| crystal | space group | system | functional | computed band gap [eV] |
|---|---|---|---|---|
| TiPd5 | Cmmm | - | mBEEF | 0.0 |
| CdZn5SSe5 | Cm | +2.4% [001]/[010] shear strain | DD-r2SCANH | 2.8 |
| ScPdBi | P6_3/mmc | - | r2SCAN meta-GGA | 0.0 |
| GaAl3As3Sb | Cm | -0.5% biaxial strain in the (100) plane | WC | 0.9 |
| Ca2MnI6 | P-31m | - | HSE06 hybrid DFT | 4.1 |
| MgScTi | P4/nmm | with the lattice vectors of MgScZr | r2SCAN+rVV10 | 0.0 |
| Na2PbGeCl6 | R3 | - | evGW@r2SCAN | 6.4 |
| Fr3Cu3As2 | R-3m | - | HSE06 hybrid DFT | 1.9 |
| LiFeAs | I-4m2 | - | r2SCAN meta-GGA | 0.0 |
| IrIn2 | Fddd | +3% (001) biaxial strain, out-of-plane dimension fixed | r2SCAN meta-GGA | 0.0 |
| CsAgF6 | R-3 | - | r2SCANh | 3.3 |
| IrNb3(PO4)6 | R3 | - | HSE06 hybrid DFT | 2.4 |
| GaCrGeS5 | P-1 | - | r2SCAN+rVV10 | 1.4 |
| KCu2SeS | I4mm | - | r2SCAN meta-GGA | 0.0 |
| CdIn4P4Se | R3m | +3.6% [1-100]/[11-20] shear strain | PBE0+SOC | 1.7 |
| Ce2TeF4 | R-3m | - | HSE06 hybrid DFT | 2.9 |
| Ni2Se3 | R-3c | - | HSE06 hybrid DFT | 0.0 |
| BaSr3Hf4Ge4O20 | P2 | - | HSE06 hybrid DFT | 5.4 |
| C9H9N3O2 | P-1 | - | r2SCAN+rVV10 | 1.6 |
| CaPtH2F8 | C2/m | - | HSE06 hybrid DFT | 4.8 |
| Co2Ni | I4/mmm | - | HSE06 hybrid DFT | 0.0 |
| C8H16Au2N8Pt | P-1 | - | HSE06 hybrid DFT | 2.7 |
| LaIrZn | P-6m2 | ε_[1-100] = +2.4%, uniaxial | rev-vdW-DF2 | 0.0 |
| AcPuO5H | C2/c | - | HSE06 hybrid DFT | 2.6 |